DFT results

Compound  Space group  Theory  Remark  Result
TlRuCrO6  P-31c  GGA-PBEsol  doubtful: the cell isn't fully relaxed  unit cell volume (18 atoms) 215.4 Å³
TiOs2Pb  Fm-3m  LDA  -  cell volume (Z = 4) 249.8 Å³; volume per atom 15.62 Å³
ordered W0.5Mo0.5Se3  P4/mmm  PET-MAD-S 1.6 (machine-learned potential)  -  volume of the conventional unit cell (8 atoms) 234.3 Å³; volume per atom 29.29 Å³
Sc2SeS  P63/mmc  r²SCAN  -  unit-cell volume 151.3 Å³; number of formula units Z 2; volume per atom 18.91 Å³
Ba3SrTaNbO9  P3m1  HSE06  -  cell volume V 234.3 Å³; number of formula units Z 1
Co2SiGe  Pmc21  PET-OMat-S (machine-learned potential)  -  unit cell volume (8 atoms) 100.1 Å³
Pd2Au2In3  Cmmm  r²SCAN  -  unit-cell volume 260.0 Å³; number of formula units Z 2
HfCr6P4  P-6m2  vdW-DF3-opt1  -  unit cell volume (Z = 1) 134.5 Å³; volume per atom 12.22 Å³
Sc3Ni2Cd  P4/mmm  GGA-PBEsol  -  conventional cell volume (Z = 1) 103.0 Å³; volume per atom 17.16 Å³
CrAl8  P-31m  r²SCAN  -  cell volume V 139.4 Å³; number of formula units Z 1
NaCu3TiS4  P-43m  GGA-PBE  -  unit cell volume 181.3 Å³; number of atoms in the cell 9
LaAlTeO6  P-31c  r²SCAN  -  unit cell volume 233.3 Å³; number of formula units Z 2
Co4Sn7Ge  Amm2  r²SCAN  -  unit cell volume 422.6 Å³; number of formula units Z 2
Sr2RuTlO6  Fm-3m  r²SCAN  not the ground state  unit cell volume (Z = 4) 552.9 Å³
Sr2CaWO6  P21/c  vdW-DF-cx  -  cell volume V (Z = 2) 275.0 Å³; volume per atom 13.75 Å³
HfTa5Ti4Si6  Amm2  SevenNet-l3i5 (machine-learned potential)  -  unit-cell volume (32 atoms) 504.9 Å³; volume per atom 15.78 Å³
hcp columbium  P63/mmc  GGA-PBE  -  volume of the unit cell 37.11 Å³; number of atoms in the cell 2; volume per atom 18.56 Å³
2H-CuScO2  P63/mmc  MACE-MPA-0 (machine-learned potential)  -  conventional cell volume (8 atoms) 104.5 Å³; volume per atom 13.06 Å³
rock-salt scandium(III) nitride  Fm-3m  GGA-PBE  -  volume of the conventional unit cell 91.78 Å³; number of formula units Z 4; volume per atom 11.47 Å³
LaNi2Si  R-3m  r²SCAN  -  cell volume (hexagonal axes) 208.1 Å³; number of atoms in the cell 12; volume per atom 17.34 Å³
WCr3P6Sb2  Cm  GGA-PBEsol  -  volume of the conventional unit cell (24 atoms) 352.2 Å³
KNaTiF6  P312  SevenNet-0 (machine-learned potential)  -  cell volume V 156.3 Å³; number of formula units Z 1
GaSb3O6  Cmc21  r2SCAN+rVV10  -  unit cell volume (40 atoms) 614.4 Å³; volume per atom 15.36 Å³
ordered Mo2Ga0.5Al0.5C  P-6m2  GGA-PBEsol  -  cell volume V 104.1 Å³; number of atoms in the cell 8
CoNi4Si10  R-3m  SevenNet-l3i5 (machine-learned potential)  -  volume of the conventional unit cell (hexagonal axes) 594.9 Å³; number of formula units Z 3; volume per atom 13.22 Å³
Cs2LaRuO6  Fm-3m  SCAN  -  unit cell volume 646.7 Å³; number of atoms in the cell 40
GaAlPSb  R3m  PET-MAD-S 1.6 (machine-learned potential)  -  unit cell volume (hexagonal axes) 298.0 Å³; number of formula units Z 3
LaBiO2Se  Cmcm  r2SCAN+rVV10  -  unit cell volume (Z = 4) 383.6 Å³
AuLi  P63/mmc  GGA-PBEsol  doubtful  unit cell volume 71.82 Å³; number of formula units Z 2
TlSbO3  P-31c  r2SCAN+rVV10  -  unit cell volume 344.6 Å³; number of formula units Z 4
Mo2Ru5BeB2  P4/mbm  r²SCAN  -  unit cell volume 235.8 Å³; number of formula units Z 2; volume per atom 11.79 Å³
epsilon-tantalum(III) nitride  P-62m  r²SCAN  -  volume of the unit cell (6 atoms) 68.47 Å³; volume per atom 11.41 Å³